Simulation summary

With derived from a search for surface states (r²SCAN), we obtain for LuAlO3 (space group Pnma) (remark: may differ on a face or cut of like energy) a share of the crystal's semilocal gap that the face keeps of 58 %.